Simulation summary

IrPtSi2 (space group P2_1/m) | SevenNet-l3i5 (machine-learned potential) | cell volume V: 120.5 Å³ | number of atoms in the cell: 8
ScInN2 (space group Cmmm) | PET-OMat-S (machine-learned potential) | volume of the conventional unit cell: 393.4 Å³ | number of atoms in the cell: 32 | volume per atom: 12.29 Å³
SnPt2S2Se4 (space group P3m1) | rev-vdW-DF2 | unit cell volume (9 atoms): 194.1 Å³ | volume per atom: 21.56 Å³
CdTe2 (space group Pa-3) | MACE-MPA-0+D3(BJ) (machine-learned potential) | volume of the unit cell: 363.9 Å³ | number of formula units Z: 4
La9Co2Sn3 (space group P-3m1) | SG4 | volume of the conventional unit cell: 402.9 Å³ | number of formula units Z: 1 | volume per atom: 28.78 Å³
RuNbO4 (space group Cmmm) | DFT (PBE) | unit cell volume: 137.5 Å³ | number of atoms in the cell: 12
YNiC2 (space group Amm2) | DFT-LDA | unit cell volume: 91.88 Å³ | number of formula units Z: 2
pyrite-type PdAs2 | r2SCAN meta-GGA | cell volume (12 atoms): 219.2 Å³
Al3BN2P2 (space group P-4m2) | vdW-DF-C09 | conventional cell volume (Z = 1): 104.8 Å³
ZrCu4Si3 (space group P4/mmm) | r2SCAN meta-GGA | cell volume V (Z = 1): 112.6 Å³
MgNi (space group P6_3/mmc) | r2SCAN meta-GGA | conventional cell volume (12 atoms): 171.1 Å³
Zn2(TeO3)Cl2 (space group Pccn) | r²SCAN+rVV10 | volume of the conventional unit cell (Z = 8): 1210 Å³ | volume per atom: 18.91 Å³
Ca11MgSb9 (space group Iba2) | r²SCAN+rVV10 | volume of the unit cell: 2464 Å³ | number of atoms in the cell: 84 | volume per atom: 29.33 Å³
Ba2AlO3Br (space group P4/nmm) | r2SCAN meta-GGA | unit cell volume (14 atoms): 259.3 Å³
UCoGa5 (space group P4/mmm) | PET-OMat-S (machine-learned potential) | unit cell volume (7 atoms): 121.5 Å³ | volume per atom: 17.35 Å³
PtCuAl3 (space group P3m1) | SevenNet-0 (machine-learned potential) | cell volume V: 78.51 Å³ | number of atoms in the cell: 5